Computed values

monoclinic Bi₂CoMnO₆ (C2/c) | r2SCAN+U | hole effective mass at 5° from the c* axis: 2.4 m_0 | hole effective mass at 5° from the a axis: 3.9 m_0 | b-axis hole effective mass: 5.8 m_0